Computed values

1. Mg2GeSiN4 [Pmn2_1, #31]: HSE06 magnetic moment 0.00 μB/formula unit
2. Ti3ZrAs2 [I4mm, #107]: PBEsol magnetic moment 0.00 μB per formula unit
3. NaCl-type TmP: r2SCAN (remark: 4f moments left out) magnetic moment 0.00 μB per formula unit
4. MoCl3 [R-3c, #167]: PBEsol (remark: not the ground state; doubtful: two programs disagree under PBEsol) magnetic moment 3.0 μB per formula unit
5. TiZn4Ge2SiN8 [P2_1, #4]: r2SCAN total magnetic moment per formula unit 0.00 μB
6. AlCo5 [P-62m, #189]: PBEsol+SOC total magnetic moment per formula unit 6.62 μB
7. Ni10Si3O16 [R-3m, #166]: r2SCAN net magnetic moment 0.00 μB/formula unit
8. TiFe2In [P4/mmm]: rVV10 total magnetic moment 1.19 μB/formula unit